Computed values

[HISS] Al5CoTi [P4/mmm]: conventional cell volume (Z = 1) = 103.4 Å³
[r²SCAN] Zr2K2O5 [Pnna]: unit cell volume (Z = 4) = 551.9 Å³
[PBEsol+SOC] Al2Au2Y [I4/mmm]: volume of the unit cell (10 atoms) = 192.0 Å³
[r2SCAN+rVV10] ZrCuRbS3 [Cmcm]: conventional cell volume = 533.0 Å³, number of atoms in the cell = 24, volume per atom = 22.21 Å³
[HSE] chalcopyrite copper aluminium diselenide: volume of the conventional unit cell = 349.8 Å³, number of formula units Z = 4, volume per atom = 21.86 Å³
[r²SCAN] NiCaF3 [Pm-3m]: unit cell volume (Z = 1) = 66.97 Å³
[GGA-PBEsol] NaBiSe2 [R-3m]: unit cell volume (hexagonal axes, Z = 3) = 316.6 Å³
[GGA-PBEsol] SiPd [P63/mmc]: volume of the unit cell = 61.49 Å³, number of formula units Z = 2
[PET-OMat-S (machine-learned potential)] Ta3ZrSi2 [Fmm2]: cell volume V = 405.7 Å³, number of formula units Z = 4
[GGA-PBEsol] Be2CdMgS4 [P3m1]: volume of the unit cell = 149.0 Å³, number of formula units Z = 1, volume per atom = 18.62 Å³
[rev-vdW-DF2] GaZnAl4 [P4/mmm]: conventional cell volume (6 atoms) = 98.49 Å³
[r2SCAN+D3(BJ)-ATM] CaBaTe4 [P4/nbm]: conventional cell volume = 416.2 Å³, number of formula units Z = 2